DFT results

tetragonal GaBP2 (space group P-4m2, No. 115); rSCAN; volume: 15.8 Å³ per atom
Rb2VO3 (space group Cmcm); r²SCAN+U; theoretical density: 4.39 g cm⁻³
orthorhombic BaCrUO7 (space group Cmcm, No. 63); r²SCAN+rVV10; magnetic moment: 0.00 μB per atom
B3 ZnO, external pressure of 6 GPa; DFT-PBEsol; K_0: 173 GPa [experiment: ZnO (zincite, P63mc) at ambient pressure: bulk modulus 143.5 GPa (single crystal, 298 K, adiabatic)]
rhombohedral Hf4ZrO10 (space group R-3m, No. 166); DFT-r2SCAN; volume: 10.8 Å³ per atom
K4BeP2 (space group R-3m); DFT-PBEsol (remark: without LO-TO splitting); highest optical phonon frequency at Γ: 859 1/cm
orthorhombic NbSnO4 (space group Cmmm, No. 65); r²SCAN+rVV10; density of states within about 0.2 eV of the Fermi energy: 0.237 states/eV per atom
TlCuO (space group P21/m); a calculation of effective masses (r²SCAN on HSE06's structure, without spin-orbit coupling); minimum eigenvalue of the hole effective-mass tensor: 0.503 m₀; m_h* along the heaviest direction: 3.939 m₀; energy separation between the highest and second-highest valence bands at the VBM k-point: 0.29 eV